Compound & Symmetry & System & Theory & Remark & Result \\
\hline
Ni3Sn-type InTi$_3$ & - & - & DFT (PBEsol) & - & mean density of states in a window of roughly ±0.2 eV centred on E$_F$ 0.941 states/eV per atom \\
MoCaF$_6$ & No. 225 & - & LAK & - & mean density of states in a window of roughly ±0.2 eV centred on E$_F$ 0.933 states/eV per atom; DOS spin polarization near E$_F$ 100 %; highest spin moment of any atom 1.764 μ_B \\
B1 zirconium mononitride & - & - & DFT-LDA & - & mean density of states in a window of roughly ±0.2 eV centred on E$_F$ 0.315 states/eV per atom; ⟨v$_F$⟩ 10.61 10⁵ m/s \\
ZnZrMg & No. 129 & [100], [001] shear strain component = +4.5% & r2SCAN meta-GGA & - & mean density of states in a window of roughly ±0.2 eV centred on E$_F$ 0.520 states/eV per atom; total energy per atom referenced to zero strain 7.710 meV per atom; σ$_{shear}$ 2.818 GPa \\
Sc$_2$SbS & No. 166 & - & HSE06 hybrid DFT & - & mean density of states in a window of roughly ±0.2 eV centred on E$_F$ 0.368 states/eV per atom; ⟨v$_F$⟩ 5.854 10⁵ m/s \\
tetra-auricupride (CuAu) & - & -1.5% isotropic strain within the (100) plane & HSE06 hybrid DFT & - & mean density of states in a window of roughly ±0.2 eV centred on E$_F$ 0.206 states/eV per atom; ⟨v$_F$⟩ 12.53 10⁵ m/s; total energy per atom referenced to zero strain 5.309 meV per atom; mean biaxial stress (tension positive) -3.764 GPa \\
ScCaS$_2$ & No. 166 & - & rev-vdW-DF2 & - & mean density of states in a window of roughly ±0.2 eV centred on E$_F$ 0.421 states/eV per atom; ⟨v$_F$⟩ 5.130 10⁵ m/s \\
InPt$_7$ & No. 225 & - & TASK & doubtful & mean density of states in a window of roughly ±0.2 eV centred on E$_F$ 1.003 states/eV per atom \\